InGaZnO4 (#10), F-N pair (F_O–N_O), ordered arrangement of the alloy atoms by DFT (r2SCAN) -> (3+/+) CTL above the VBM -0.55 eV, (+/0) CTL above the VBM 0.66 eV
Y3Mg3AgZn2 (P-62m) by DFT (r2SCAN) -> Y 4d projected DOS at the Fermi level (states/eV per Y atom) 1.56, Ag 4d projected DOS at the Fermi level (states/eV per Ag atom) 0.028, Zn 3d projected DOS at the Fermi level (states/eV per Zn atom) 0.014
Mn2FeCoP2 (#26) by DFT (r2SCAN) -> bulk modulus 154 GPa
BaCaPd2In2 (P-3m1) by DFT (r2SCAN) -> worst-axis resistivity scaling figure of merit ρ0 × λ 28.9 ×10⁻¹⁶ Ω m²
TlTeH (#2) by hybrid DFT (HSE06) -> calculated band-gap energy 0.35 eV
ordered Cd0.5Hg0.5Te(11-20) (#156), film 6.9 angstroms in thickness by PET-OMat-S (machine-learned potential) -> E_surf 0.13 J/m²
YCo2P2 (#139) by DFT (r2SCAN) (remark: the magnetic order is undecided) -> highest magnetic moment on any atom 0.86 μB, saturation magnetisation μ_0M_s 0.00 T, absolute spin polarisation at the Fermi level 0.00 %, magnetic energy difference ΔE = E_other − EFM (lowest-energy other order) -5 meV per magnetic atom
CaAu4Ge2 (C2/m) by G0W0@r2SCAN -> G0W0 electron lifetime at 2 eV 12.3 fs, G0W0 electron inelastic scattering length at 2 eV 7.6 nm, G0W0 electron inelastic scattering length at 5 eV 1.4 nm, hot-hole lifetime at 2 eV (G0W0) 10.6 fs, hole IMFP at 2 eV (G0W0) 6.8 nm
ordered BeTe0.75Se0.25 (#115), vacancy on the Se sublattice by r2SCAN with HSE06 band edges -> zero-phonon line (ZPL) for hole capture at q = +1 1.36 eV, structural relaxation energy after a defect of charge +1 captures a hole 0.48 eV, average phonon energy ⟨ħω⟩ for hole trapping at a defect of charge +1 38 meV, lower bound on the Huang–Rhys factor S for hole capture in charge state +1 12.8, classical barrier ΔEb for non-radiative hole capture in the +1 charge state 0.39 eV, Eem (radiative h⁺ capture, initial charge +1) 0.87 eV
HHgOF (#31) by GW (G0W0@r2SCAN) -> calculated minimum direct band gap 1.852 eV
Sr2Pt2Si (#15) by DFT (r2SCAN) -> Sr 4d projected DOS at the Fermi level (states/eV per Sr atom) 0.34, Pt 5d projected DOS at the Fermi level (states/eV per Pt atom) 0.19, Si 3p projected DOS at the Fermi level (states/eV per Si atom) 0.54
Ca2MnGeO6 (#14) by r2SCAN+U -> stiffness matrix element C11 334 GPa, stiffness matrix element C12 121 GPa, stiffness matrix element C13 137 GPa, stiffness matrix element C22 324 GPa, stiffness matrix element C23 119 GPa, stiffness matrix element C33 337 GPa